intermetallic Co₃GaAl₃ [R3̄m] was studied in SevenNet-l3i5 (machine-learned potential), where its volume of the unit cell (hexagonal axes, 21 atoms) equals 276.6 Å³.
InTi2Mo [P4/mmm] was studied in PET-OMat-S (machine-learned potential), where its volume of the unit cell (Z = 1) equals 70.71 Å³.
Within DFT (r2SCAN), HfTaCN [R3̄m] is found to have a volume of the unit cell (hexagonal axes) of 273.8 Å³ and a number of atoms in the cell of 24.
Within vdW-DF3-opt1, InAl₄NAs₄ [R3m] is found to have a volume of the unit cell (hexagonal axes) of 640.5 Å³ and a number of atoms in the cell of 30.
Within revPBE, Na₂Li₂SeS₃ [P3m1] is found to have a volume of the unit cell of 174.3 Å³ and a number of formula units Z of 1.
Within SevenNet-l3i5 (machine-learned potential), gold oxide (Au₂O₃) [Fdd2] is found to have a volume of the unit cell (40 atoms) of 562.2 Å³.
intermetallic Sc₂Mg₂Rh [I4/mmm] was studied in DFT (r2SCAN), where its volume of the unit cell (Z = 2) equals 205.6 Å³ and its volume per atom equals 20.56 Å³.
Within AM05, Sr2GaTaO6 [Fm-3m] is found to have a volume of the unit cell (Z = 4) of 492.2 Å³.
La2Pd2In [P4/mbm] was studied in DFT (r2SCAN), where its volume of the unit cell (Z = 2) equals 248.8 Å³ and its volume per atom equals 24.88 Å³.
Within hybrid DFT (HSE06), Pb3Zr2HfO9 [P3m1] is found to have a volume of the unit cell (Z = 1) of 218.8 Å³.
Within DFT (r2SCAN), Sr2FeBiO6 [P4/mmm] is found to have a volume of the unit cell of 136.0 Å³, a number of atoms in the cell of 10 and a volume per atom of 13.60 Å³.
CaB2TeO6 [R-3] was studied in DFT (r2SCAN), where its volume of the unit cell (hexagonal axes) equals 354.0 Å³ and its number of atoms in the cell equals 30.
Within r2SCAN+rVV10, Ta3MoS6 [P63/mcm] is found to have a volume of the unit cell (20 atoms) of 352.6 Å³ and a volume per atom of 17.63 Å³.
Within PET-MAD-S 1.6 (machine-learned potential), SnGeO₄ [Cmmm] is found to have a volume of the unit cell of 128.2 Å³ and a number of atoms in the cell of 12.
Within DFT (PBEsol), intermetallic Co₂PtPd [P4/mmm] is found to have a volume of the unit cell of 51.27 Å³, a number of atoms in the cell of 4 and a volume per atom of 12.82 Å³.
PbBiOSF [Pnma] was studied in r2SCAN+rVV10, where its volume of the unit cell equals 386.6 Å³ and its number of atoms in the cell equals 20.
Within DFT (r2SCAN), scandium zirconium arsenide (ScZr₂As₂) [P4/mbm] is found to have a volume of the unit cell (10 atoms) of 194.6 Å³.
ScTlSe₂O₈ [P3̄m1] was studied in BLYP, where its volume of the unit cell equals 224.8 Å³ and its number of atoms in the cell equals 12.
Within DFT (PBEsol), intermetallic Ga₆AlBi₇ [R3m] is found to have a volume of the unit cell (hexagonal axes, 42 atoms) of 1335 Å³ and a volume per atom of 31.79 Å³.
intermetallic LuNiAl₂ [Cmcm] was studied in DFT (PBEsol), where its volume of the unit cell (16 atoms) equals 264.5 Å³.
Within PET-OMat-S (machine-learned potential), intermetallic AuIn [P6₃/mmc] is found to have a volume of the unit cell of 94.24 Å³, a number of formula units Z of 2 and a volume per atom of 23.56 Å³.
indium gallium arsenide (In₂Ga₃As₅) [R3m] was studied in DFT (LDA), where its volume of the unit cell (hexagonal axes) equals 731.1 Å³ and its number of formula units Z equals 3.
Within DFT (r2SCAN), intermetallic RuAl₅ [P6̄2m] is found to have a volume of the unit cell (6 atoms) of 87.71 Å³.
Within DFT (PBE), rhombohedral B₄C is found to have a volume of the unit cell (hexagonal axes, Z = 9) of 333.9 Å³.